Computed values

We ran a search for surface states (r2SCAN) on zincblende magnesium telluride and found that its theoretical extension of empty surface states into the gap from the conduction band edge is 0.01 eV, its theoretical energy by which filled surface states extend into the bandgap is 0.00 eV and its theoretical total extent of surface states into the band gap is 0.01 eV.